Calculated properties

Co2Ti3Nb(PO4)6 [R3] was studied in r2SCAN+U, where its average QTAIM atomic volume of Co equals 11.8 Å^3, its average QTAIM atomic volume of Ti equals 7.5 Å^3, its average QTAIM atomic volume of Nb equals 9.2 Å^3, its average QTAIM atomic volume of P equals 2.8 Å^3 and its average QTAIM atomic volume of O equals 15.4 Å^3.
Nb2VMn5B2 [P4/mbm] was studied in r²SCAN, where its average QTAIM atomic volume of Nb equals 13.6 Å^3, its average QTAIM atomic volume of V equals 11.1 Å^3, its average QTAIM atomic volume of Mn equals 12.0 Å^3 and its average QTAIM atomic volume of B equals 9.8 Å^3.